{"compound": "MoRu3", "space_group": "Fm-3m", "method": "DFT (LDA)", "remark": "doubtful: it includes the strain energy of another functional's geometry", "ΔE_mix vs. Im-3m Mo and Im-3m Ru [meV atom⁻¹]": -25.90}